DFT results

zinc-blende GaP in F-43m / LAK / volume of the unit cell (8 atoms): 168.1 Å³